1. CdCN₂ (space group R-3m): PET-OMAD-S (machine-learned potential) unit cell volume (hexagonal axes) 156.6 Å³, number of formula units Z 3
2. MnS₂ (space group R-3m): r2SCAN+rVV10 unit cell volume (hexagonal axes, Z = 3) 168.0 Å³, volume per atom 18.66 Å³
3. LaCu₄Zn (space group Cmmm): r2SCAN meta-GGA unit cell volume 192.2 Å³, number of atoms in the cell 12
4. BiVS₄ (space group P2/m): PBE+D3(BJ) unit cell volume 121.4 Å³, number of atoms in the cell 6
5. SrFeOsO6 (space group P312): r2SCAN meta-GGA unit cell volume 117.6 Å³, number of atoms in the cell 9
6. Ag4Tl4S6TeSe (space group P1): r2SCAN meta-GGA unit cell volume (16 atoms) 434.1 Å³
7. Al₂AsSb (space group R3m): DFT (PBEsol) unit cell volume (hexagonal axes) 312.6 Å³, number of formula units Z 3
8. Ca₂CuO₃ (space group Immm): optB88-vdW unit cell volume 152.5 Å³, number of atoms in the cell 12, volume per atom 12.71 Å³
9. orthorhombic GeSe: HSE06+D3 unit cell volume 185.9 Å³, number of atoms in the cell 8
10. Eu₃AsBr₃ (space group Pm-3m): r2SCAN+rVV10 unit cell volume (Z = 1) 224.6 Å³
11. TaGe2 (space group P6222): PET-OMAD-S (machine-learned potential) unit cell volume 142.2 Å³, number of formula units Z 3
12. ZrMnRh₂ (space group P4/mmm): DFT (PBEsol) unit cell volume 60.87 Å³, number of formula units Z 1
13. ordered Ge₀.₄Si₀.₆ (space group Imm2): PET-OMAD-S (machine-learned potential) unit cell volume (20 atoms) 419.5 Å³
14. ScWMo4 (space group C2/m): r2SCAN meta-GGA unit cell volume (Z = 2) 196.0 Å³, volume per atom 16.33 Å³
15. In₂SbGaAlAs₅ (space group Cm): r2SCAN meta-GGA unit cell volume 535.8 Å³, number of formula units Z 2, volume per atom 26.79 Å³
16. MoCo₂Ni (space group P4/mmm): vdW-DF-C09 unit cell volume 44.97 Å³, number of formula units Z 1
17. Cs₂AgVCl₆ (space group P-3m1): r2SCAN+rVV10 unit cell volume (Z = 1) 278.2 Å³
18. WSSe (space group P-6m2): r2SCAN+D3(BJ)-ATM unit cell volume (Z = 2) 116.7 Å³
19. Sr₂LaNbO₆ (space group C2/m): r2SCAN meta-GGA unit cell volume 303.6 Å³, number of formula units Z 2, volume per atom 15.18 Å³
20. ordered CaZr₀.₅Ti₀.₅O₃ (space group P4/mmm): MACE-MPA-0 (machine-learned potential) unit cell volume 130.7 Å³, number of atoms in the cell 10
21. MnB₄ (space group P2₁/c): r2SCAN+D4 unit cell volume 142.8 Å³, number of atoms in the cell 20
22. W2CrS4Se2 (space group P3m1): rVV10 unit cell volume 174.6 Å³, number of atoms in the cell 9, volume per atom 19.40 Å³
23. RuRhFe₂P₄ (space group Pm): r2SCAN meta-GGA unit cell volume (Z = 1) 99.52 Å³, volume per atom 12.44 Å³
24. Fe5CoPd3Pt (space group Pmm2): DFT (PBEsol) unit cell volume (Z = 1) 128.2 Å³
25. NdTiTaO₆ (space group Pmc2₁): r2SCAN meta-GGA unit cell volume 442.4 Å³, number of formula units Z 4, volume per atom 12.29 Å³
26. Ca₆Mg₂C (space group Fm-3m): r2SCAN meta-GGA unit cell volume (Z = 4) 1170 Å³
27. ScAgMo₂O₈ (space group P-3m1): HSE06 hybrid DFT unit cell volume 191.7 Å³, number of formula units Z 1
28. YMg₃Ag₂ (space group C2/m): r2SCAN meta-GGA unit cell volume 540.2 Å³, number of atoms in the cell 24, volume per atom 22.51 Å³
29. SiO₂ (space group I4₁/amd): AM05 unit cell volume (12 atoms) 104.5 Å³, volume per atom 8.706 Å³
30. Ba₂IrCu (space group R3m): optB86b-vdW unit cell volume (hexagonal axes, 12 atoms) 405.8 Å³
31. InYAlN₃ (space group P2₁): DFT (PBE) unit cell volume 176.2 Å³, number of formula units Z 2, volume per atom 14.69 Å³
32. Sc₄SeTe₅ (space group Cm): rev-vdW-DF2 unit cell volume 563.6 Å³, number of formula units Z 2